DFT-r2SCAN run on Li4Ho3YS8 [R-3m] finished: electron density of states mass = 1.1 m_e, effective density of conduction states at 300 K = 2.8e+19 per cm³, distance to the next conduction band = 0.00 eV, hole mass = 0.96 m_e, hole density of states mass = 2.8 m_e, effective density of valence states at 300 K = 1.1e+20 per cm³
r2SCAN+rVV10 run on RbGdMgSe3 (rubidium gadolinium magnesium selenide) [No. 63] finished: electron density of states mass = 16 m_e, effective density of conduction states at 300 K = 1.5e+21 per cm³, distance to the next conduction band of its spin = 0.00 eV, hole mass = 1.9 m_e, hole density of states mass = 3.3 m_e, effective density of valence states at 300 K = 1.5e+20 per cm³